First-principles data

| Crystal | Symmetry | Functional | Result |
|---|---|---|---|
| AuGaTe2 | I-42d | HSE06 | cell volume 479.1 Å³; number of atoms in the cell 16 |
| cesium gold chloride CsAuCl3 | C2/m | r²SCAN+rVV10 | volume of the conventional unit cell (20 atoms) 607.6 Å³; volume per atom 30.38 Å³ |